DFT results

Calculations on ThCo$_2$Ni$_3$ (Cmmm, #65) with revTPSS yield a net magnetic moment of 3.01 μB/formula unit. Calculations on NaInSb$_3$As (Pnma, #62) with DFT (r2SCAN) yield a net magnetic moment of 0.00 μB/formula unit. With DFT (r2SCAN), we obtain for Sr$_2$MnOS$_3$ (P$\bar{1}$, #2) a net magnetic moment of 0.00 μB/formula unit. With DFT (r2SCAN), we obtain for FeNi$_6$Pt$_{12}$ (R$\bar{3}$, #148) a net magnetic moment of 12.33 μB/formula unit.